SrUHfS₆ [P3̄1c] / r2SCAN+rVV10 / electric field gradient (EFG) Vzz at strontium nuclei: -0.086 ×10²¹ V/m² / electric field gradient asymmetry η at the strontium nucleus: 0.00 / Sr quadrupolar coupling magnitude: 0.634 MHz / maximum strontium nuclear quadrupole resonance (NQR) frequency: 0.106 MHz / electric field gradient (EFG) Vzz at uranium nuclei: -4.84 ×10²¹ V/m² / electric field gradient asymmetry η at the uranium nucleus: 0.00
Rb2NaZrOF5 [I4mm] / r²SCAN / electric field gradient (EFG) Vzz at oxygen nuclei: -4.44 ×10²¹ V/m² / electric field gradient asymmetry η at the oxygen nucleus: 0.00 / O quadrupolar coupling magnitude: 2.75 MHz / maximum oxygen nuclear quadrupole resonance (NQR) frequency: 0.825 MHz
SrPtZnAl [R3m] / r²SCAN / electric field gradient (EFG) Vzz at strontium nuclei: -9.17 ×10²¹ V/m² / electric field gradient asymmetry η at the strontium nucleus: 0.00 / Sr quadrupolar coupling magnitude: 67.7 MHz / maximum strontium nuclear quadrupole resonance (NQR) frequency: 11.3 MHz / electric field gradient (EFG) Vzz at zinc nuclei: 9.46 ×10²¹ V/m² / electric field gradient asymmetry η at the zinc nucleus: 0.00
V₃PtC [Imma] / r²SCAN / electric field gradient (EFG) Vzz at carbon nuclei: 0.06 ×10²¹ V/m²
HfNi6Ge4 [P-6m2] / r²SCAN / electric field gradient (EFG) Vzz at hafnium nuclei: -13.4 ×10²¹ V/m² / electric field gradient asymmetry η at the hafnium nucleus: 0.00 / Hf quadrupolar coupling magnitude: 1094 MHz / maximum hafnium nuclear quadrupole resonance (NQR) frequency: 234 MHz
CdZnTe₂ [I4̄2d] / r2SCAN+rVV10 / electric field gradient (EFG) Vzz at tellurium nuclei: -2.05 ×10²¹ V/m² / electric field gradient asymmetry η at the tellurium nucleus: 0.38
Mg₂CoRuAs₂ [Ibam] / r²SCAN / electric field gradient (EFG) Vzz at magnesium nuclei: -1.36 ×10²¹ V/m² / electric field gradient asymmetry η at the magnesium nucleus: 0.11 / Mg quadrupolar coupling magnitude: 6.55 MHz / maximum magnesium nuclear quadrupole resonance (NQR) frequency: 1.96 MHz / electric field gradient (EFG) Vzz at cobalt nuclei: -1.86 ×10²¹ V/m² / electric field gradient asymmetry η at the cobalt nucleus: 0.40
La₂Pt₂GeAs [P6̄m2] / r²SCAN / electric field gradient (EFG) Vzz at lanthanum nuclei: -3.41 ×10²¹ V/m² / electric field gradient asymmetry η at the lanthanum nucleus: 0.00 / La quadrupolar coupling magnitude: 17.0 MHz / maximum lanthanum nuclear quadrupole resonance (NQR) frequency: 3.64 MHz / electric field gradient (EFG) Vzz at arsenic nuclei: -14.0 ×10²¹ V/m² / electric field gradient asymmetry η at the arsenic nucleus: 0.00
Zr₂AgSn [P4/mmm] / r²SCAN / electric field gradient (EFG) Vzz at zirconium nuclei: 4.74 ×10²¹ V/m² / electric field gradient asymmetry η at the zirconium nucleus: 0.72 / Zr quadrupolar coupling magnitude: 20.2 MHz / maximum zirconium nuclear quadrupole resonance (NQR) frequency: 5.59 MHz / electric field gradient (EFG) Vzz at silver nuclei: -6.68 ×10²¹ V/m² / electric field gradient asymmetry η at the silver nucleus: 0.00
RbTlBe2F6 [Imma] / r²SCAN / electric field gradient (EFG) Vzz at beryllium nuclei: -0.48 ×10²¹ V/m² / electric field gradient asymmetry η at the beryllium nucleus: 0.84 / Be quadrupolar coupling magnitude: 0.619 MHz / maximum beryllium nuclear quadrupole resonance (NQR) frequency: 0.343 MHz
Fe3Ge [Pm-3n] / r²SCAN / electric field gradient (EFG) Vzz at iron nuclei: -6.51 ×10²¹ V/m² / electric field gradient asymmetry η at the iron nucleus: 0.00 / electric field gradient (EFG) Vzz at germanium nuclei: 0.00 ×10²¹ V/m²
HfTiV₄ [F4̄3m] / r²SCAN / electric field gradient (EFG) Vzz at hafnium nuclei: -5.49 ×10²¹ V/m² / electric field gradient asymmetry η at the hafnium nucleus: 0.00 / Hf quadrupolar coupling magnitude: 448 MHz / maximum hafnium nuclear quadrupole resonance (NQR) frequency: 95.9 MHz / electric field gradient (EFG) Vzz at titanium nuclei: 0.00 ×10²¹ V/m² / electric field gradient (EFG) Vzz at vanadium nuclei: -1.25 ×10²¹ V/m²
Cs₃KBr₄ [Cmmm] / r2SCAN+rVV10 / electric field gradient (EFG) Vzz at potassium nuclei: 0.33 ×10²¹ V/m² / electric field gradient asymmetry η at the potassium nucleus: 0.40 / K quadrupolar coupling magnitude: 0.488 MHz / maximum potassium nuclear quadrupole resonance (NQR) frequency: 0.251 MHz
Ga₄Cr₂O₉ [P3̄c1] / r2SCAN+U / electric field gradient (EFG) Vzz at chromium nuclei: 0.36 ×10²¹ V/m² / electric field gradient asymmetry η at the chromium nucleus: 0.02 / Cr quadrupolar coupling magnitude: 1.30 MHz / maximum chromium nuclear quadrupole resonance (NQR) frequency: 0.650 MHz
Li₂Ac₃OsO₉ [P3̄m1] / r²SCAN / electric field gradient (EFG) Vzz at lithium nuclei: 0.02 ×10²¹ V/m²
CaZr(BO₃)₂ (calcium zirconium borate) [R3̄] / r²SCAN / electric field gradient (EFG) Vzz at calcium nuclei: -1.26 ×10²¹ V/m² / electric field gradient asymmetry η at the calcium nucleus: 0.00 / Ca quadrupolar coupling magnitude: 1.25 MHz / maximum calcium nuclear quadrupole resonance (NQR) frequency: 0.267 MHz / electric field gradient (EFG) Vzz at zirconium nuclei: -3.42 ×10²¹ V/m² / electric field gradient asymmetry η at the zirconium nucleus: 0.00
Tl₂Cu₃Br₈ [C2/m] / r2SCAN+U+rVV10 / electric field gradient (EFG) Vzz at thallium nuclei: -16.8 ×10²¹ V/m² / electric field gradient asymmetry η at the thallium nucleus: 0.17
Cu2ZnGeTe4 [I-4] / r2SCAN+rVV10 / electric field gradient (EFG) Vzz at zinc nuclei: -0.15 ×10²¹ V/m² / electric field gradient asymmetry η at the zinc nucleus: 0.00 / Zn quadrupolar coupling magnitude: 0.428 MHz / maximum zinc nuclear quadrupole resonance (NQR) frequency: 0.128 MHz / electric field gradient (EFG) Vzz at germanium nuclei: -0.01 ×10²¹ V/m² / electric field gradient (EFG) Vzz at tellurium nuclei: 43.7 ×10²¹ V/m²
Rb2Ag2CaBr6 [C2/m] / r2SCAN+rVV10 / electric field gradient (EFG) Vzz at rubidium nuclei: -1.09 ×10²¹ V/m² / electric field gradient asymmetry η at the rubidium nucleus: 0.24 / Rb quadrupolar coupling magnitude: 3.51 MHz / maximum rubidium nuclear quadrupole resonance (NQR) frequency: 1.77 MHz / electric field gradient (EFG) Vzz at silver nuclei: 12.4 ×10²¹ V/m² / electric field gradient asymmetry η at the silver nucleus: 0.51
La₅ScIn₆ [Immm] / r²SCAN / electric field gradient (EFG) Vzz at scandium nuclei: -0.90 ×10²¹ V/m² / electric field gradient asymmetry η at the scandium nucleus: 0.79 / Sc quadrupolar coupling magnitude: 4.79 MHz / maximum scandium nuclear quadrupole resonance (NQR) frequency: 0.958 MHz
Zr₂ZnIn₅ [Pbam] / r²SCAN / electric field gradient (EFG) Vzz at zinc nuclei: 3.90 ×10²¹ V/m² / electric field gradient asymmetry η at the zinc nucleus: 0.05 / Zn quadrupolar coupling magnitude: 11.5 MHz / maximum zinc nuclear quadrupole resonance (NQR) frequency: 3.45 MHz
Sr4Mg3Ga2 [C2/m] / r²SCAN / electric field gradient (EFG) Vzz at gallium nuclei: 4.55 ×10²¹ V/m² / electric field gradient asymmetry η at the gallium nucleus: 0.27 / Ga quadrupolar coupling magnitude: 18.8 MHz / maximum gallium nuclear quadrupole resonance (NQR) frequency: 9.52 MHz
La3Pd4 [R-3] / r²SCAN / electric field gradient (EFG) Vzz at lanthanum nuclei: -5.98 ×10²¹ V/m² / electric field gradient asymmetry η at the lanthanum nucleus: 0.85 / La quadrupolar coupling magnitude: 29.8 MHz / maximum lanthanum nuclear quadrupole resonance (NQR) frequency: 5.90 MHz
TlNp6O18 [P1] / r2SCAN+U / electric field gradient (EFG) Vzz at thallium nuclei: -7.62 ×10²¹ V/m² / electric field gradient asymmetry η at the thallium nucleus: 0.21